DFT results

MgCd<sub>3</sub>Te<sub>4</sub> (I-42m), point defect Li<sub>Mg</sub>
functional: r²SCAN+rVV10 with HSE06 band edges
transition level above valence band (+1/0): 0.02 eV
transition level below conduction band (+1/0): 1.99 eV
transition level above valence band (0/-1): 0.10 eV
transition level below conduction band (0/-1): 1.91 eV

Ca<sub>2</sub>AuGe<sub>3</sub> (Fmmm)
functional: r2SCAN
states at Fermi level with spin-orbit coupling: 0.14 per eV per atom

YRu<sub>2</sub>RhB<sub>2</sub> (Cmmm)
functional: r2SCAN
resistivity times mean free path along worst axis: 18.1 ×10⁻¹⁶ Ω m²

Ni<sub>13</sub>In<sub>9</sub> (C2/m)
functional: r2SCAN
elastic constant (C11): 254 GPa
elastic constant (C12): 80.8 GPa
elastic constant (C13): 89.5 GPa
elastic constant (C22): 221 GPa
elastic constant (C23): 117 GPa
elastic constant (C33): 221 GPa

Ca3SnO4 (C2/m)
functional: r2SCAN
volume: 15.2 Å³/atom

K<sub>4</sub>CeU<sub>3</sub>S<sub>8</sub> (R-3m)
functional: r²SCAN+rVV10
energy of formation: -1.87 eV/atom

LiZn<sub>2</sub>GaSe<sub>4</sub> (I-42m)
functional: r2SCAN
bulk modulus: 52 GPa

Ba<sub>2</sub>ZrSe<sub>4</sub> (I4/mmm)
functional: r²SCAN+rVV10
bulk modulus: 53 GPa